Fm-3m Al(111) on Pm-3m YPd3(111), fit 2 by r²SCAN+rVV10 => ideal work of separation (W_sep) 3.56 J m-2, shortest film–substrate distance 2.54 angstrom, work function difference (Al minus YPd3) 0.0129 eV
MnVO(PO4) (P-1), at 600 K by r²SCAN+U => phonon thermal conductivity in the a direction inside one 100 nm grain 3.2 W/(m K), b-axis κ_ph within one 100 nm crystallite 2.8 W/(m K), c-axis κ_ph within one 100 nm crystallite 2.5 W/(m K)
orthorhombic Hf2ZrN4 (No. 62) by r²SCAN+rVV10 => shear modulus 129 GPa, elastic modulus 323 GPa
aluminum(111)/rock salt-type potassium chloride (110) by r²SCAN+rVV10 => equilibrium interfacial distance d_0 2.93 angstrom